CaAgI₃ (R3̄)
functional: r²SCAN
net moment per formula unit: 0.00 μB